Computed values

| compound | symmetry | case | method | electronic specific heat coefficient [mJ/(mol K²)] | experiment |
|---|---|---|---|---|---|
| PdAu2InSb | P3m1 | - | PBEsol+DMFT | 3.855 | - |
| hexagonal ε-niobium mononitride (NbN) | - | at p = 3 GPa | PBEsol+DMFT | 3.498 | NbN (phase not stated) at ambient pressure: Sommerfeld coefficient = 2.6 mJ/(mol K²) (low-temperature specific heat) |
| Ni$_5$S$_7$O | Cm, #8 | - | PBEsol+DMFT | 24.04 | - |
| YTi$_2$N$_3$ | I4/mmm, #139 | - | PBEsol+DMFT | 6.846 | - |
| TiRuP$_2$O$_8$ | Amm2, #38 | - | PBEsol+DMFT | 6.89 | - |
| NiAu | P4/nmm, #129 | - | PBEsol+DMFT | 19.166 | - |
| MnSnAl | P42/mmc | - | PBEsol+DMFT | 37.11 | - |
| Cr$_4$CoNiB$_4$ | Pmmm, #47 | ε$_{biax}$ = +2% in the (100) plane, all other strains zero | PBEsol+DMFT | 24.88 | - |
| SnZrMoSe6 | P3m1 | - | PBEsol+DMFT | 5.580 | - |
| HfRhCo$_4$ | F$\bar{4}$3m, #216 | - | PBEsol+DMFT | 77.40 | - |
| V$_4$GeSiN$_2$ | P$\bar{6}$m2, #187 | - | PBEsol+DMFT | 25.656 | - |
| Sr2Mo2CP2 | C2/m | on the lattice of Sr2Mn2CP2 | PBEsol+DMFT | 15.358 | - |